DFT results

r2SCAN+rVV10 predicts that Li3WO3F3 [P2_1/m, monoclinic] has a unit cell volume of 215.6 Å³ and a number of formula units Z of 2.

PBEsol predicts that mu-phase Ta7Fe6 has a unit cell volume (hexagonal axes, Z = 3) of 551.1 Å³.

r2SCAN gives YCo3Ni2 [P6/mmm] a unit cell volume of 81.84 Å³ and a number of atoms in the cell of 6.

r2SCAN+D4 predicts that Bi2NbO5Cl [P-1] has a unit cell volume of 276.5 Å³, a number of formula units Z of 2 and a volume per atom of 15.36 Å³.

PBE gives Cs2AgScCl6 [Fm-3m] a unit cell volume (Z = 4) of 1190 Å³.

LDA predicts that In2AlAs3 [P3m1, trigonal] has a unit cell volume (Z = 2) of 309.0 Å³ and a volume per atom of 25.75 Å³.

r2SCAN gives BaSr3Mg8 [R3m, rhombohedral] a unit cell volume (hexagonal axes) of 1156 Å³ and a number of formula units Z of 3.

r2SCAN predicts that In3Zr4SnTe4 [P-4m2] has a unit cell volume of 292.1 Å³ and a number of formula units Z of 1.

PBEsol gives MgZn2InGaO6 [Pm, monoclinic] a unit cell volume (Z = 2) of 261.6 Å³ and a volume per atom of 11.89 Å³.

r2SCAN predicts that Cd2Zn3S3Te2 [R3m, rhombohedral] has a unit cell volume (hexagonal axes) of 763.5 Å³, a number of atoms in the cell of 30 and a volume per atom of 25.45 Å³.

PET-OMAD-S (machine-learned potential) predicts that LiPb2C4 [Amm2, orthorhombic] has a unit cell volume of 270.5 Å³, a number of formula units Z of 2 and a volume per atom of 19.32 Å³.

LDA gives IrO2 [P42/mnm] a unit cell volume of 61.97 Å³ and a number of formula units Z of 2.

LDA gives NiTa2P3F3 [Cm, monoclinic] a unit cell volume (Z = 2) of 272.2 Å³.

r2SCAN+rVV10 gives V5Pt [Cmmm] a unit cell volume of 160.1 Å³, a number of atoms in the cell of 12 and a volume per atom of 13.34 Å³.

r2SCAN predicts that Sr3Si2 [P43212] has a unit cell volume (20 atoms) of 589.0 Å³.

PET-OMAD-S (machine-learned potential) predicts that MgPb4Te4Se [C2/m] has a unit cell volume (Z = 2) of 615.8 Å³.